Computed values

DyAuGe in P63mc
functional: r2SCAN
volume of the unit cell (6 atoms): 124.3 Å³
volume per atom: 20.72 Å³